Compound & Space group & System & Theory & Remark & Lowest optical phonon at the zone centre (negative if imaginary) [cm⁻¹] \\
\hline
Sb2Se2Te & R-3m & +4.5% shear strain between [11-20] and [0001] & rVV10 & - & 39.48 \\
CsK$_{2}$P$_{2}$RbZn & R3m & - & r²SCAN & - & 36.54 \\
LiMgNiPb & F-43m & - & GGA-PBEsol & - & 125.2 \\
CaGeZn & F-43m & - & HSE & - & 166.8 \\
ordered Nb$_{0.75}$Ta$_{0.25}$ & Fm-3m & - & SOGGA & - & 147.3 \\
Na2MoBr6 & R-3 & - & rVV10 & - & 31.75 \\
wolframite-type MoNiO$_{4}$ & P2/c & +1.2% [100] uniaxial strain & HSE & not the ground state & 99.50 \\
ordered Zn$_{0.4}$Cd$_{0.6}$Se$_{0.6}$Te$_{0.4}$ & R3m & - & Stillinger-Weber (force field) & - & 33.47 \\